Simulation summary

Cd3Te2Se in Cc, vacancy on the Cd sublattice (V_{Cd}), site 4a: 0.02 0.42 0.02 by hybrid DFT (HSE06) (remark: further charges may be stable) => (+2/0) defect level above the top of the valence band 0.28 eV, (+2/0) defect level below the bottom of the conduction band 1.19 eV, (0/-1) defect level above the top of the valence band 0.57 eV, (0/-1) defect level below the bottom of the conduction band 0.90 eV, (-1/-2) defect level above the top of the valence band 0.66 eV, (-1/-2) defect level below the bottom of the conduction band 0.80 eV
cubic zirconium oxide sulfide, O interstitial (O_{i}) by hybrid DFT (HSE06) (remark: further charges may be stable) => (+2/0) defect level above the top of the valence band 0.56 eV, (+2/0) defect level below the bottom of the conduction band 2.98 eV, (0/-2) defect level above the top of the valence band 2.91 eV, (0/-2) defect level below the bottom of the conduction band 0.63 eV